{"compound": "LuCoSi2", "space_group": "P63/mmc, No. 194", "method": "r²SCAN", "conventional cell volume (8 atoms) [Å³]": 120.0}
{"compound": "Lu3SeS2", "space_group": "P-3m1, No. 164", "method": "optB88-vdW", "unit-cell volume (Z = 1) [Å³]": 122.4, "volume per atom [Å³]": 20.41}